Computed values

monoclinic hafnium tin selenide HfSn2Se6 (space group C2/m), 2D sheet, 2-layer stack by PBE+D3(BJ) => cleavage energy 0.37 J/m^2